DFT results

[HSE06 hybrid DFT] Zn2SiO4 in I-42d, Al on Zn's site: E(+1/0) - E_VBM = 4.67 eV, E_CBM - E(+1/0) = 0.06 eV
[r²SCAN on a learned potential's paths] D03-ordered CoFe3, Fe vacancy diffusion, path: the easiest: Em = 1.06 eV
[r2SCAN meta-GGA] Ga4Pd3Ni in R3, no. 146: reflectivity at 450 nm = 53 %, reflectivity at 550 nm = 59 %, reflectivity at 633 nm = 59 %, reflectivity at 650 nm = 58 %
[r2SCAN meta-GGA] MgRhCuAg in F-43m: elastic stiffness constant C11 = 155 GPa, elastic stiffness constant C12 = 118 GPa, elastic stiffness constant C44 = 81.7 GPa